compound; symmetry; functional; remark; result
Mg16Cr3S19; I4/mmm, No. 139; r²SCAN; the magnetic order is undecided; net magnetic moment 4.15 μB/formula unit
Nowotny chimney-ladder Mn15Si26; -; RPBE; -; net moment 0.71 μB/formula unit
Co2Cu3Al3; Pmmm; r²SCAN; another spin order may be lower; net magnetic moment 1.91 μB per formula unit
Ni6SnSe2; I-4m2, No. 119; r²SCAN+rVV10; the magnetic order is undecided; magnetic moment 0.37 μB per formula unit
K4Ta2Se9; P-1, No. 2; r²SCAN; -; total magnetic moment 0.00 μB/formula unit
Hg2Mn2S3Te; Pm, No. 6; optPBE-vdW; -; magnetic moment 0.01 μB per formula unit
Rb2KNpS4; P2/m, No. 10; r²SCAN+rVV10; -; magnetic moment 0.00 μB per formula unit
MgMnI6; R3, No. 146; r²SCAN+rVV10; -; magnetic moment per formula unit 3.00 μB
Ta4CrSi3; I4/mcm; r²SCAN; -; net magnetic moment 0.00 μB/formula unit
RhVTe4; Cm, No. 8; r²SCAN+rVV10; -; magnetic moment per formula unit 0.00 μB
BaRh2Ge2; I4/mmm, No. 139; r²SCAN; -; magnetic moment 0.00 μB per formula unit
Ta2Te3Se; Cm, No. 8; r²SCAN+D4; -; net magnetic moment 0.00 μB/formula unit
InAlSnO4; P4/nmm, No. 129; r²SCAN+rVV10; -; magnetic moment 0.00 μB/formula unit
TlFeO3; R-3c, No. 167; revTPSS; another spin order may be lower; net magnetic moment 3.13 μB/formula unit
Hf2Ti2CrN5; I4mm; r²SCAN; -; total magnetic moment 0.43 μB/formula unit
CaY2I6; C2/m, No. 12; r²SCAN; the magnetic order is undecided; net magnetic moment per formula unit 2.00 μB